DFT results

crystal	space group	method	direct optical absorption onset E$_{onset}$ at 1 μm⁻¹ [eV]	computed E$_{onset}$ − E$_g$ [eV]	direct optical absorption onset E$_{onset}$ at 10 μm⁻¹ [eV]	α at 589 nm (direct transitions only) [per μm]	limiting efficiency of a 0.5-micrometre-thick solar cell based on the direct absorption spectrum [%]
C$_{14}$H$_{10}$ClN$_3$S$_2$	P2$_1$	r2SCAN+rVV10 shifted to the HSE06 gap	3.84	0.01	3.85	0.00	0.2
Ca2SiO4	C2/c	r2SCAN shifted to the HSE06 gap	6.75	0.75	7.39	0.00	0.0
KBi3O4Br2	Amm2	r2SCAN shifted to the HSE06 gap	3.80	0.52	4.18	0.00	0.2
C$_{10}$H$_{24}$Br$_6$Ga$_2$P$_2$	P-1	r2SCAN+rVV10 shifted to the HSE06 gap	5.37	0.01	5.70	0.00	0.0
lanthanum oxyorthosilicate	C2/c	r2SCAN shifted to the HSE06 gap	6.15	0.58	6.64	0.00	0.0
RbRe2O2F9	P2/c	r2SCAN+rVV10 shifted to the HSE06 gap	3.26	0.13	6.73	0.00	1.4
CoC$_8$O$_4$F$_4$·4H$_2$O	P-1	r2SCAN+U+rVV10 shifted to the HSE06 gap	4.05	0.02	4.40	0.00	0.0
C$_7$H$_{16}$N$_2$O$_4$	P2$_1$	r2SCAN+rVV10 shifted to the HSE06 gap	6.40	0.00	6.48	0.00	0.0
C$_{28}$H$_{34}$	P-1	r2SCAN+rVV10 shifted to the HSE06 gap	3.92	0.06	3.92	0.00	0.1
La$_2$CoAlO$_6$	R-3	r2SCAN+U shifted to the HSE06 gap	4.23	0.23	4.77	0.00	0.0
K$_3$Y(PO$_4$)$_2$	P-3m1	r2SCAN shifted to the HSE06 gap	7.02	0.28	7.52	0.00	0.0
Zn$_2$BeCl$_6$	C2/c	r2SCAN+rVV10 shifted to the HSE06 gap	6.17	0.09	6.70	0.00	0.0